Simulation summary

Formula & Symmetry & System & Method & Remark & Seebeck coefficient at 300 K (doping 1e+18 per cm³) [μV/K] & Seebeck coefficient at 300 K (doping 1e+19 per cm³) [μV/K] & Seebeck coefficient at 300 K (doping 1e+20 per cm³) [μV/K] & Seebeck coefficient at 300 K (doping 1e+21 per cm³) [μV/K] \\
\hline
monoclinic Ba₆FGe₂N & P2₁/c & conduction electrons & r2SCAN+SOC & The undoped crystal's own electrons and holes change the coefficient by 10 μV/K or more up to 10¹⁸ per cm³ at 600 K and up to 10¹⁹ at 900 K, and the second set's often at heavier doping and lower temperature too. Those values hang on the gap, and on giving electrons and holes the same relaxation time. r2SCAN usually makes a gap too narrow. HSE06 gives these bands a gap of 0.78 eV & -448 & -254 & -94 & -49 \\